Calculated properties

HSE06, on the structure from r2SCAN+U, of the electrons alone, at long wavelengths predicts that CaCo3Ti4O12 (R3, rhombohedral) has a refractive index of 2.356 and a birefringence of 0.027.

DFT-PBEsol predicts that euclase (BeAlSiO4(OH)) (remark: of the electrons alone, at long wavelengths) has a refractive index of 1.71 and a birefringence of 0.0207. In experiments on it, the refractive index is 1.655 (euclase, single crystal, at 589 nm, single value) and the size of the birefringence is 0.02 (euclase, at 589 nm).

B3LYP, of the electrons alone, at long wavelengths predicts that Al5O6(BO3) (Cmc21, orthorhombic) has a refractive index of 1.588 and a birefringence of 0.023.